Simulation summary

Formula  Symmetry  Theory  Result
CaAsP  Pm, monoclinic  r2SCAN meta-GGA  rms displacement at 298 K (Ca, a) 0.101 Å; rms displacement at 298 K (Ca, b) 0.091 Å; rms displacement at 298 K (Ca, c) 0.105 Å; rms displacement at 298 K (As, a) 0.097 Å; rms displacement at 298 K (As, b) 0.085 Å; rms displacement at 298 K (As, c) 0.104 Å
Na4ScSbO6  C2, monoclinic  r2SCAN meta-GGA  rms displacement at 298 K (Sb, a) 0.056 Å; rms displacement at 298 K (Sb, b) 0.056 Å; rms displacement at 298 K (Sb, c) 0.063 Å; rms displacement at 298 K (O, a) 0.075 Å; rms displacement at 298 K (O, b) 0.074 Å; rms displacement at 298 K (O, c) 0.077 Å
NiTeO4  P21/c  r²SCAN+U  rms displacement at 298 K (O, a) 0.074 Å; rms displacement at 298 K (O, b) 0.080 Å; rms displacement at 298 K (O, c) 0.074 Å
hexagonal elpasolite Cs2NaGaF6  -  r2SCAN meta-GGA  rms displacement at 298 K (F, c) 0.128 Å; rms displacement at 298 K (F, perpendicular to c) 0.128 Å
zeolite Li-ABW (LiAlSiO4·H2O)  -  r2SCAN meta-GGA  rms displacement at 298 K (O, a) 0.114 Å; rms displacement at 298 K (O, b) 0.109 Å; rms displacement at 298 K (O, c) 0.115 Å
K2Mn(SeO4)2·2H2O  P-1, triclinic  r²SCAN+U  rms displacement at 298 K (O, a) 0.142 Å; rms displacement at 298 K (O, b) 0.150 Å; rms displacement at 298 K (O, c) 0.160 Å
MgHfWO6  P4_2nm, tetragonal  r2SCAN meta-GGA  rms displacement at 298 K (O, c) 0.070 Å; rms displacement at 298 K (O, perpendicular to c) 0.077 Å
ordered KTe0.5S1.5  P2_1/c, monoclinic  r²SCAN+rVV10  rms displacement at 298 K (S, a) 0.163 Å; rms displacement at 298 K (S, b) 0.172 Å; rms displacement at 298 K (S, c) 0.149 Å
EuAl2S4  Cccm, orthorhombic  r2SCAN meta-GGA  rms displacement at 298 K (S, a) 0.090 Å; rms displacement at 298 K (S, b) 0.105 Å; rms displacement at 298 K (S, c) 0.103 Å
MgGe(PO4)2  C2/m, monoclinic  r2SCAN meta-GGA  rms displacement at 298 K (Mg, a) 0.076 Å; rms displacement at 298 K (Mg, b) 0.108 Å; rms displacement at 298 K (Mg, c) 0.080 Å; rms displacement at 298 K (Ge, a) 0.056 Å; rms displacement at 298 K (Ge, b) 0.059 Å; rms displacement at 298 K (Ge, c) 0.060 Å
HP-KB3O5  -  r2SCAN meta-GGA  rms displacement at 298 K (O, a) 0.085 Å; rms displacement at 298 K (O, b) 0.078 Å; rms displacement at 298 K (O, c) 0.086 Å
KHf2(PO4)3  R-3c  r2SCAN meta-GGA  rms displacement at 298 K (K, c) 0.089 Å; rms displacement at 298 K (K, perpendicular to c) 0.233 Å; rms displacement at 298 K (Hf, c) 0.060 Å; rms displacement at 298 K (Hf, perpendicular to c) 0.066 Å; rms displacement at 298 K (P, c) 0.073 Å; rms displacement at 298 K (P, perpendicular to c) 0.071 Å